Task: estimate the vdW-DF3-opt2 result for Na2(NH3)2Te (C2/m).
Answer: volume of the unit cell (Z = 2) 322.7 Å³ and volume per atom 14.67 Å³

Q: What does DFT (r2SCAN) give for ScTaGe (I4/mmm, #139)?
A: The volume of the unit cell (12 atoms) is 226.9 Å³.

Task: estimate the DFT (r2SCAN) result for Na2SO3 (P-3, #147).
Answer: volume of the unit cell 155.8 Å³, number of atoms in the cell 12 and volume per atom 12.98 Å³

Task: estimate the r2SCAN+rVV10 result for NbPt3 (Pmmn, #59).
Answer: volume of the unit cell 123.9 Å³, number of formula units Z 2 and volume per atom 15.49 Å³